When tetragonal BaAg₂As₂ (barium silver arsenide) (I4/mmm) is calculated with r2SCAN meta-GGA, the share of sunlight that a flat surface absorbs is 58 %, the plasmonic quality −ε1/ε2 at 633 nm is 0.00, the reflectance at 633 nm is 46 %, the transmittance of daylight through a film 10 nm thick is 39 %, the contrast of the reflectance between polarisations at 633 nm is 25 points and the ratio of the second-greatest to the greatest of the three principal plasma energies is 0.78. We ran r2SCAN meta-GGA on rhombohedral intermetallic Mg₅HgGa₃Al (R3m) and found that its share of sunlight that a flat surface absorbs is 14 %, its plasmonic quality −ε1/ε2 at 800 nm is 3.81, its reflectance at 800 nm is 93 % and its transmittance of daylight through a film 10 nm thick is 25 %. When monoclinic calcium diantimonide (P2₁/m) is calculated with r2SCAN meta-GGA, the share of sunlight that a flat surface absorbs is 48 %, the plasmonic quality −ε1/ε2 at 300 nm is 0.19, the reflectance at 300 nm is 49 %, the transmittance of daylight through a film 10 nm thick is 18 % and the contrast of the reflectance between polarisations at 300 nm is 6 points. We ran r2SCAN meta-GGA on SrTl3 (Pm-3m) and found that its share of sunlight that a flat surface absorbs is 15 %, its plasmonic quality −ε1/ε2 at 633 nm is 2.94, its reflectance at 633 nm is 87 % and its share of daylight that a film 10 nm thick passes is 40 %. We ran r2SCAN meta-GGA on CaMgAg2 (Fm-3m) and found that its share of sunlight that a flat surface absorbs is 13 %, its plasmonic quality −ε1/ε2 at 350 nm is 0.14, its reflectance at 350 nm is 27 %, its transmittance of daylight through a film 10 nm thick is 53 %, its contrast of the reflectance between polarisations at 350 nm is 0 points and its ratio of the second-greatest to the greatest of the three principal plasma energies is 1. We ran r2SCAN meta-GGA on ScMo2AlC2 (P63/mmc) and found that its share of sunlight that a flat surface absorbs is 49 %, its plasmonic quality −ε1/ε2 at 633 nm is 0.00, its reflectance at 633 nm is 45 %, its contrast of the reflectance between polarisations at 633 nm is 8 points and its ratio of the second-greatest to the greatest of the three principal plasma energies is 1. We ran r2SCAN+D3 on rhombohedral dibarium nitride (R3̄m) and found that its share of sunlight that a flat surface absorbs is 73 %. We ran r2SCAN meta-GGA on SrPdZn2 (Cmcm) and found that its share of sunlight that a flat surface absorbs is 31 %, its plasmonic quality −ε1/ε2 at 532 nm is 1.03, its reflectance at 532 nm is 65 %, its transmittance of daylight through a film 10 nm thick is 41 % and its contrast of the reflectance between polarisations at 532 nm is 27 points.